[r²SCAN] orthorhombic GaAgCu2 (Pmmn, no. 59): imaginary part of the interband dielectric function at 0.5 eV = 52, imaginary part of the interband dielectric function at 0.75 eV = 34, imaginary part of the interband dielectric function at 1 eV = 26, imaginary part of the interband dielectric function at 1.25 eV = 18, imaginary part of the interband dielectric function at 1.5 eV = 11, imaginary part of the interband dielectric function at 2 eV = 5.4
[r²SCAN+rVV10] monoclinic chromium ditelluride (C2/m, no. 12): theoretical band gap including spin-orbit coupling = 0.00 eV
[r²SCAN] monoclinic Ce2Te7O17Cl2 (P2/c, no. 13): per-atom electron population of the occupied Ce(5d) states = 1.4, Ce 5d-band center vs. VBM (occupied states) = -3.31 eV, per-atom electron population of the occupied Ce(4f) states = 0.9, Ce 4f-band center vs. VBM (occupied states) = -1.85 eV, per-atom electron population of the occupied Te(5s) states = 1.4, Te 5s-band center vs. VBM (occupied states) = -8.20 eV
[HSE06] LiNiMnO4 (Imma): theoretical direct gap Eg^dir = 2.41 eV
[mBEEF] trigonal NbTa3C2N2 (P3m1, no. 156), neutral N vacancy (next to 1 Nb and 3 Ta), 32-atom supercell: density of states N(E) averaged over approximately EF ± 0.4 eV = 0.468 states/eV per atom
[GGA-PBEsol] cubic Cu3Mo (Fm-3m, no. 225), lattice fixed to that of TiCu3: density of states N(E) averaged over approximately EF ± 0.2 eV = 0.776 states/eV per atom, average Fermi velocity = 2.541 10⁵ m/s
[r²SCAN] CaY on amorphous HfO2 (remark: a learned potential made the glass): workfunction of the detached gate metal = 2.96 eV
[r²SCAN+rVV10] cubic tantalum nitride (100) on top of aluminum antimonide (100) (remark: this method failed a lab check: work of separation): work of separation per unit area = 1.49 J m-2
[r²SCAN] hexagonal Zr2AsTe (P63/mmc, no. 194): bulk resistivity times mean free path along the axis where the product is largest = 37.4 ×10⁻¹⁶ Ω m²
[r²SCAN+rVV10] CsGdZnTe3 (Cmcm): mean atomic spin moment of gadolinium including its induced spin density = 7 μ_B
[r²SCAN+rVV10] PZT 50/50 (100) [perovskite (110)] on top of boron arsenide (110): minimum distance across the interface d_min = 1.43 Å
[r²SCAN] rhombohedral Ga7Cu2Sr3 (R-3m, no. 166): CIELAB lightness = 84, a* coordinate in CIELAB color space = -1, CIELAB b* = 5, C* = 5